Computed values

Calculations on AgIn2 in P6/mmm with GGA-PBE yield a unit cell volume of 71.84 Å³, a number of atoms in the cell of 3 and a volume per atom of 23.95 Å³.

Calculations on hexagonal CaAgTl in P-6m2, no. 187 with r²SCAN yield a unit cell volume (Z = 1) of 75.21 Å³.